{"compound": "RaMn2F6", "space_group": "P-31m", "method": "r2SCAN+U", "site moments (Mn) [μB]": 4.27, "site moments (F) [μB]": 0.06}
{"compound": "C8H12CuN4O6V2", "space_group": "P21/c", "method": "r2SCAN+rVV10", "site moments (Cu) [μB]": 0.66}
{"compound": "Ba4Zn5Al", "space_group": "#107", "method": "r2SCAN", "site moments (Ba) [μB]": 0.07}
{"compound": "Zr6CrRu5", "space_group": "#71", "method": "r2SCAN", "site moments (Cr) [μB]": 2.65}
{"compound": "Fe6AlGe", "space_group": "#187", "method": "r2SCAN", "site moments (Al) [μB]": -0.17, "site moments (Ge) [μB]": -0.13}
{"compound": "AgPtF6", "space_group": "P-1", "method": "r2SCAN", "site moments (Pt) [μB]": 0.10}
{"compound": "Fr2PuSe3", "space_group": "#12", "method": "r2SCAN+rVV10", "site moments (Pu) [μB]": 4.28}
{"compound": "Mn5Si", "space_group": "#65", "method": "r2SCAN", "site moments (Si) [μB]": -0.05}
{"compound": "ScTiGa", "space_group": "P4/nmm", "method": "r2SCAN", "site moments (Ti) [μB]": 0.70}
{"compound": "Y4RhIr3", "space_group": "#123", "method": "r2SCAN", "site moments (Rh) [μB]": -0.07}
{"compound": "ZrCoIr", "space_group": "#74", "method": "r2SCAN", "site moments (Zr) [μB]": -0.06, "site moments (Co) [μB]": 1.73, "site moments (Ir) [μB]": 0.20}
{"compound": "NaMnCrF6", "space_group": "#150", "method": "r2SCAN+U", "site moments (Mn) [μB]": 4.25}
{"compound": "FeTaNb2Se10", "space_group": "#6", "method": "r2SCAN+rVV10", "site moments (Fe) [μB]": 2.73, "site moments (Ta) [μB]": -0.23}
{"compound": "NaAg2UCl8", "space_group": "P-1", "method": "r2SCAN+U", "site moments (U) [μB]": 1.15}
{"compound": "ScMgHfFe", "space_group": "P4mm", "method": "r2SCAN", "site moments (Sc) [μB]": -0.19, "site moments (Mg) [μB]": 0.04, "site moments (Hf) [μB]": -0.20, "site moments (Fe) [μB]": 1.64}
{"compound": "Mn3RhPd12", "space_group": "#123", "method": "r2SCAN", "site moments (Rh) [μB]": 1.26}
{"compound": "Co2GaGe", "space_group": "#225", "method": "r2SCAN", "site moments (Co) [μB]": 0.83}
{"compound": "YZrCo2Al", "space_group": "Imm2", "method": "r2SCAN", "site moments (Y) [μB]": -0.13, "site moments (Zr) [μB]": -0.30, "site moments (Co) [μB]": 1.06}
{"compound": "La2FeAl", "space_group": "#8", "method": "r2SCAN", "site moments (Fe) [μB]": 1.68, "site moments (Al) [μB]": -0.06}
{"compound": "Hf3Co8Ni", "space_group": "R3m", "method": "r2SCAN", "site moments (Ni) [μB]": 0.49}
{"compound": "MnPd14Au", "space_group": "P4/mmm", "method": "r2SCAN", "site moments (Mn) [μB]": 4.24, "site moments (Au) [μB]": 0.05}
{"compound": "A-site-ordered perovskite EuCu3Mn4O12", "method": "r2SCAN+U", "site moments (Eu) [μB]": -6.14, "site moments (Cu) [μB]": -0.67, "site moments (Mn) [μB]": 2.83, "site moments (O) [μB]": -0.08}
{"compound": "Sc6CoAl3", "space_group": "#11", "method": "r2SCAN", "site moments (Co) [μB]": 1.52}
{"compound": "Na3Gd(CO3)3", "space_group": "#40", "method": "r2SCAN", "site moments (Gd) [μB]": 6.90}
{"compound": "TaMn2Ga5", "space_group": "I4/mmm", "method": "r2SCAN", "site moments (Mn) [μB]": 3.16}
{"compound": "Rb2NaTiCl6", "space_group": "Immm", "method": "r2SCAN+U+rVV10", "site moments (Ti) [μB]": 0.83}
{"compound": "Ag2MnF6", "space_group": "#147", "method": "r2SCAN+U", "site moments (Mn) [μB]": 2.59}
{"compound": "VTeI", "space_group": "#11", "method": "r2SCAN+rVV10", "site moments (V) [μB]": 2.05, "site moments (Te) [μB]": -0.17, "site moments (I) [μB]": -0.07}
{"compound": "Eu2Mg(BO3)2", "space_group": "#12", "method": "r2SCAN", "site moments (Eu) [μB]": 6.78}
{"compound": "Na2Mn2VSe6", "space_group": "C2/m", "method": "r2SCAN", "site moments (Mn) [μB]": 3.65, "site moments (V) [μB]": 1.95}
{"compound": "Ti4FeNi", "space_group": "#216", "method": "r2SCAN", "site moments (Fe) [μB]": -2.16, "site moments (Ni) [μB]": 0.10}
{"compound": "Ag3SnBr2F6", "space_group": "#12", "method": "r2SCAN", "site moments (Br) [μB]": 0.11}